Simulation summary

HSE predicts that a statistically disordered mixed crystal of Cu₂ZnSi₀.₆₂₅Ge₀.₃₇₅S₄ in No. 31 has a separation between the VBM and the conduction-band edge close to wave vector (0, 0, 0.4) of 2.45 eV and a separation between the VBM and the conduction-band edge close to wave vector (0, 0.5, 0.34) of 2.50 eV.